Simulation summary

Q: What does r2SCAN+U give for SrCoF5 (C2/c)?
A: The bulk modulus is 64 GPa.

Q: What does r2SCAN meta-GGA give for NiPtSi2(100) (P21/m) (outermost layer Si, subsurface 2 Ni)?
A: The work function is 4.89 eV.